Simulation summary

## intermetallic Gd2Tl (space group P63/mmc, No. 194)
r2SCAN meta-GGA results
net magnetic moment: 0.0 μB per atom

## lanthanum aluminum phosphide LaAl3P4 (space group Ama2, No. 40)
r2SCAN meta-GGA results
net magnetic moment: 0.0 μB per atom

## cobalt tin oxide CoSnO3 (space group R-3, No. 148)
r2SCAN meta-GGA results
net magnetic moment: 0.0 μB per atom

## intermetallic MgHf3Os2Cu (space group I4mm, No. 107)
r2SCAN meta-GGA results
net magnetic moment: 0.0 μB per atom